Simulation summary

Compound  Symmetry  Case  Theory  Remark  Result
Bi₂AsS₂  C2/m, no. 12  mobile electrons  r2SCAN+SOC  The undoped crystal's own electrons and holes change the coefficient by 10 μV/K or more up to 10¹⁹ per cm³ at 300 K, up to 10²⁰ at 600 K and up to 10²⁰ at 900 K, and the second set's often at heavier doping and lower temperature too. Those values hang on the gap, and on giving electrons and holes the same relaxation time. r2SCAN usually makes a gap too narrow. HSE06 gives these bands a gap of 0.12 eV  600 K Seebeck coefficient when doped to 1e+18 carriers per cubic centimeter -40 μV K⁻¹; 600 K Seebeck coefficient when doped to 1e+19 carriers per cubic centimeter -88 μV K⁻¹; 600 K Seebeck coefficient when doped to 1e+20 carriers per cubic centimeter -149 μV K⁻¹; 600 K Seebeck coefficient when doped to 1e+21 carriers per cubic centimeter -55 μV K⁻¹
C₆H₆AgBF₄N₄  Pc, no. 7  mobile electrons  HSE06+SOC  -  600 K Seebeck coefficient when doped to 1e+18 carriers per cubic centimeter -735 μV K⁻¹; 600 K Seebeck coefficient when doped to 1e+19 carriers per cubic centimeter -536 μV K⁻¹; 600 K Seebeck coefficient when doped to 1e+20 carriers per cubic centimeter -338 μV K⁻¹; 600 K Seebeck coefficient when doped to 1e+21 carriers per cubic centimeter -138 μV K⁻¹
Ba₂GeS₄  P2₁/m, no. 11  holes  HSE06+SOC  -  600 K Seebeck coefficient when doped to 1e+18 carriers per cubic centimeter 640 μV K⁻¹; 600 K Seebeck coefficient when doped to 1e+19 carriers per cubic centimeter 442 μV K⁻¹; 600 K Seebeck coefficient when doped to 1e+20 carriers per cubic centimeter 248 μV K⁻¹
HoRh3C  Pm-3m  electrons  r2SCAN+SOC  The undoped crystal's own electrons and holes change the coefficient by 10 μV/K or more up to 10²¹ per cm³ at 300 K, up to 10²¹ at 600 K and up to 10²¹ at 900 K, and the second set's often at heavier doping and lower temperature too. Those values hang on the overlap, and on giving electrons and holes the same relaxation time. r2SCAN can close a real gap. In the DFT code and without spin-orbit coupling, HSE06 gives these bands no gap  600 K Seebeck coefficient when doped to 1e+18 carriers per cubic centimeter -12 μV K⁻¹; 600 K Seebeck coefficient when doped to 1e+19 carriers per cubic centimeter -12 μV K⁻¹; 600 K Seebeck coefficient when doped to 1e+20 carriers per cubic centimeter -14 μV K⁻¹; 600 K Seebeck coefficient when doped to 1e+21 carriers per cubic centimeter -23 μV K⁻¹
SrSc2O4  Cmcm  holes  HSE06+SOC  -  600 K Seebeck coefficient when doped to 1e+18 carriers per cubic centimeter 812 μV K⁻¹; 600 K Seebeck coefficient when doped to 1e+19 carriers per cubic centimeter 614 μV K⁻¹; 600 K Seebeck coefficient when doped to 1e+20 carriers per cubic centimeter 416 μV K⁻¹; 600 K Seebeck coefficient when doped to 1e+21 carriers per cubic centimeter 223 μV K⁻¹
TlH₂PO₃  Pna2₁, no. 33  holes  HSE06+SOC  -  600 K Seebeck coefficient when doped to 1e+18 carriers per cubic centimeter 718 μV K⁻¹; 600 K Seebeck coefficient when doped to 1e+19 carriers per cubic centimeter 520 μV K⁻¹; 600 K Seebeck coefficient when doped to 1e+20 carriers per cubic centimeter 321 μV K⁻¹; 600 K Seebeck coefficient when doped to 1e+21 carriers per cubic centimeter 126 μV K⁻¹
MgGaAlSe₄  I4̄, no. 82  mobile electrons  HSE06+SOC  -  600 K Seebeck coefficient when doped to 1e+18 carriers per cubic centimeter -401 μV K⁻¹; 600 K Seebeck coefficient when doped to 1e+19 carriers per cubic centimeter -212 μV K⁻¹; 600 K Seebeck coefficient when doped to 1e+20 carriers per cubic centimeter -87 μV K⁻¹
MgSO4  Pnma  electrons  HSE06+SOC  -  600 K Seebeck coefficient when doped to 1e+18 carriers per cubic centimeter -495 μV K⁻¹; 600 K Seebeck coefficient when doped to 1e+19 carriers per cubic centimeter -299 μV K⁻¹; 600 K Seebeck coefficient when doped to 1e+20 carriers per cubic centimeter -124 μV K⁻¹
Pb₂Ti₃O₈  C2/m, no. 12  holes  r2SCAN+SOC  -  600 K Seebeck coefficient when doped to 1e+18 carriers per cubic centimeter 556 μV K⁻¹; 600 K Seebeck coefficient when doped to 1e+19 carriers per cubic centimeter 359 μV K⁻¹; 600 K Seebeck coefficient when doped to 1e+20 carriers per cubic centimeter 175 μV K⁻¹; 600 K Seebeck coefficient when doped to 1e+21 carriers per cubic centimeter 53 μV K⁻¹
Cs2LiScCl6  R-3m  holes  HSE06+SOC  -  600 K Seebeck coefficient when doped to 1e+18 carriers per cubic centimeter 795 μV K⁻¹; 600 K Seebeck coefficient when doped to 1e+19 carriers per cubic centimeter 597 μV K⁻¹; 600 K Seebeck coefficient when doped to 1e+20 carriers per cubic centimeter 402 μV K⁻¹; 600 K Seebeck coefficient when doped to 1e+21 carriers per cubic centimeter 223 μV K⁻¹
wadsleyite (Mg₂SiO₄)  Imma, no. 74  mobile electrons  HSE06+SOC  -  600 K Seebeck coefficient when doped to 1e+18 carriers per cubic centimeter -465 μV K⁻¹; 600 K Seebeck coefficient when doped to 1e+19 carriers per cubic centimeter -271 μV K⁻¹; 600 K Seebeck coefficient when doped to 1e+20 carriers per cubic centimeter -104 μV K⁻¹
BeCdSn2As4  I-42m  holes  r2SCAN+SOC  The undoped crystal's own electrons and holes change the coefficient by 10 μV/K or more up to 10¹⁹ per cm³ at 600 K and up to 10²⁰ at 900 K, and the second set's often at heavier doping and lower temperature too. Those values, of which some even have their sign reversed, hang on the gap, and on giving electrons and holes the same relaxation time. r2SCAN usually makes a gap too narrow. HSE06 gives these bands a gap of 0.60 eV  600 K Seebeck coefficient when doped to 1e+18 carriers per cubic centimeter -86 μV K⁻¹; 600 K Seebeck coefficient when doped to 1e+19 carriers per cubic centimeter 304 μV K⁻¹; 600 K Seebeck coefficient when doped to 1e+20 carriers per cubic centimeter 195 μV K⁻¹; 600 K Seebeck coefficient when doped to 1e+21 carriers per cubic centimeter 79 μV K⁻¹